DFT results

PET-OMat-S (machine-learned potential) gives CaMg2Sb2 in P-3m1 a volume of the unit cell (5 atoms) of 144.4 Å³.

DFT-PBEsol gives AgGa2Si5 in C2/m a volume of the unit cell (Z = 2) of 255.1 Å³.

SevenNet-l3i5 (machine-learned potential) predicts that rhombohedral Ga$_{2}$AlInO$_{6}$ in R3, no. 146 has a volume of the unit cell (hexagonal axes) of 312.3 Å³ and a number of formula units Z of 3.

DFT-r2SCAN gives tetragonal Tl$_{2}$AsBi in I$\bar{4}$2d, no. 122 a volume of the unit cell of 569.9 Å³ and a number of formula units Z of 4.

MS-B86bl gives orthorhombic BaSrHgAs$_{2}$ in Cmc2$_{1}$, no. 36 a volume of the unit cell of 621.7 Å³, a number of atoms in the cell of 20 and a volume per atom of 31.09 Å³.

PET-OMat-S (machine-learned potential) predicts that tetragonal In$_{2}$GaSb$_{3}$ in I$\bar{4}$m2, no. 119 has a volume of the unit cell of 411.8 Å³, a number of atoms in the cell of 12 and a volume per atom of 34.31 Å³.

DFT-PBE gives rutile NbO2 in P42/mnm a volume of the unit cell (6 atoms) of 71.78 Å³.

PET-OMAD-S (machine-learned potential) predicts that Ag2CdGeTe4 in I-42m has a volume of the unit cell of 502.4 Å³, a number of formula units Z of 2 and a volume per atom of 31.40 Å³.

DFT-r2SCAN predicts that tetragonal Dy$_{2}$MgSi$_{2}$ in P4/mbm, no. 127 has a volume of the unit cell (10 atoms) of 215.5 Å³.

r2SCAN+U+rVV10 gives orthorhombic K$_{3}$Ni$_{2}$O$_{4}$ in Cmcm, no. 63 a volume of the unit cell (36 atoms) of 562.7 Å³.

LDA+U gives monoclinic SnHfO$_{4}$ in Cc, no. 9 (remark: doubtful: it relaxed to a cell whose proportions differ from the given one's by over 8%) a volume of the unit cell (24 atoms) of 582.4 Å³.

DFT-r2SCAN gives monoclinic Ba$_{2}$UO$_{2}$(PO$_{4}$)$_{2}$ in C2/m, no. 12 a volume of the unit cell (30 atoms) of 470.4 Å³.

DFT-r2SCAN predicts that trigonal Ge$_{2}$HgS$_{2}$Te in P$\bar{3}$m1, no. 164 has a volume of the unit cell of 133.9 Å³, a number of atoms in the cell of 6 and a volume per atom of 22.32 Å³.

DFT-r2SCAN gives rhombohedral Hf$_{2}$CN in R$\bar{3}$m, no. 166 a volume of the unit cell (hexagonal axes) of 287.8 Å³, a number of atoms in the cell of 24 and a volume per atom of 11.99 Å³.

r2SCANh predicts that monoclinic CoSi$_{31}$B$_{16}$P$_{16}$ in C2, no. 5 has a volume of the unit cell of 1934 Å³ and a number of formula units Z of 2.

DFT-r2SCAN predicts that monoclinic Pt$_{4}$InB in C2/c, no. 15 has a volume of the unit cell of 362.4 Å³ and a number of atoms in the cell of 24.

PET-OMat-S+D3(BJ) (machine-learned potential) predicts that ZrPCl in P3m1 has a volume of the unit cell of 68.20 Å³ and a number of formula units Z of 1.

GFN1-xTB (tight binding) gives cubic Ti$_{5}$SiN$_{8}$ in F$\bar{4}$3m, no. 216 a volume of the unit cell (56 atoms) of 514.5 Å³.

PBEsol+D3 predicts that In3GaSe4 in P3m1 has a volume of the unit cell of 218.3 Å³ and a number of formula units Z of 1.

DFT-r2SCAN gives rhombohedral FeO(OH) in R3m, no. 160 a volume of the unit cell (hexagonal axes) of 112.4 Å³, a number of formula units Z of 3 and a volume per atom of 9.370 Å³.

r2SCANh gives tetragonal In$_{2}$SnTe in I$\bar{4}$2d, no. 122 a volume of the unit cell of 578.7 Å³ and a number of formula units Z of 4.

DFT-PBEsol predicts that monoclinic Hf$_{5}$Te in C2/m, no. 12 has a volume of the unit cell (12 atoms) of 257.7 Å³.

DFT-PBEsol gives rhombohedral Nb$_{2}$Os$_{3}$Sn$_{2}$ in R3m, no. 160 a volume of the unit cell (hexagonal axes, Z = 3) of 367.2 Å³.

DFT-PBE gives MgMnCo4 in F-43m a volume of the unit cell (Z = 4) of 305.0 Å³ and a volume per atom of 12.71 Å³.

DFT-r2SCAN predicts that monoclinic NbAsP in C2/m, no. 12 has a volume of the unit cell of 206.9 Å³, a number of atoms in the cell of 12 and a volume per atom of 17.24 Å³.

PET-OMAD-S (machine-learned potential) predicts that orthorhombic Ru$_{3}$Pd$_{3}$Al$_{5}$In in Cmm2, no. 35 has a volume of the unit cell of 337.8 Å³, a number of atoms in the cell of 24 and a volume per atom of 14.07 Å³.

DFT-HSE06 gives monoclinic Li$_{2}$SnO$_{3}$ in C2/c, no. 15 a volume of the unit cell of 232.8 Å³ and a number of atoms in the cell of 24.

DFT-r2SCAN predicts that hexagonal ZrTa$_{2}$AlC$_{2}$ in P6$_{3}$/mmc, no. 194 has a volume of the unit cell of 167.0 Å³ and a number of atoms in the cell of 12.

rVV10 gives orthorhombic SnGeO$_{4}$ in Cmmm, no. 65 a volume of the unit cell of 135.2 Å³ and a number of formula units Z of 2.

r2SCAN+rVV10 gives PdNi4Cu4 in I4/mmm a volume of the unit cell (18 atoms) of 203.6 Å³ and a volume per atom of 11.31 Å³.

DFT-r2SCAN predicts that trigonal YNbF$_{6}$ in P312, no. 149 has a volume of the unit cell of 965.4 Å³ and a number of atoms in the cell of 56.

SG4 gives hexagonal LaPdTe in P$\bar{6}$m2, no. 187 a volume of the unit cell (Z = 1) of 72.91 Å³.